{"formula": "MnAu2Ag6", "sg": "C2/m, #12", "xc": "r²SCAN", "volume of the conventional unit cell (Z = 2) [Å³]": 308.8, "volume per atom [Å³]": 17.15}
{"formula": "K2ClF6", "sg": "C2/m, #12", "xc": "r²SCAN", "volume of the conventional unit cell [Å³]": 269.5, "number of formula units Z": 2}
{"formula": "1T-HfS2", "xc": "rev-vdW-DF2", "volume of the conventional unit cell [Å³]": 65.83, "number of formula units Z": 1}
{"formula": "CaPaTaS6", "sg": "P-31c, #163", "xc": "r2SCAN+rVV10", "volume of the conventional unit cell (18 atoms) [Å³]": 442.6, "volume per atom [Å³]": 24.59}
{"formula": "KPb2LaSe4", "sg": "P2/m, #10", "xc": "r2SCAN+rVV10", "volume of the conventional unit cell (Z = 1) [Å³]": 239.1}
{"formula": "NiCu3Al3", "sg": "R3m", "xc": "EAM (force field)", "remark": "doubtful: it relaxed to a cell whose proportions differ from the given one's by over 8%", "volume of the conventional unit cell (hexagonal axes, 21 atoms) [Å³]": 292.2}
{"formula": "MgPd", "sg": "P4/mmm, #123", "xc": "r²SCAN", "volume of the conventional unit cell (2 atoms) [Å³]": 31.34}
{"formula": "BaCaZn2Cd2", "sg": "P-3m1", "xc": "PBEsol", "volume of the conventional unit cell (6 atoms) [Å³]": 157.0}
{"formula": "CaLaSe2", "sg": "P4/mmm, #123", "xc": "r²SCAN", "volume of the conventional unit cell [Å³]": 109.9, "number of atoms in the cell": 4}
{"formula": "Y4P3Bi", "sg": "Pm-3m", "xc": "Hartree-Fock", "volume of the conventional unit cell [Å³]": 219.7, "number of atoms in the cell": 8, "volume per atom [Å³]": 27.47}
{"formula": "BaY3Pb2", "sg": "P4/nmm", "xc": "PBE", "volume of the conventional unit cell (Z = 2) [Å³]": 410.0}
{"formula": "Sb2Te3", "sg": "Immm, #71", "xc": "PET-OMat-S (machine-learned potential)", "volume of the conventional unit cell (20 atoms) [Å³]": 653.2, "volume per atom [Å³]": 32.66}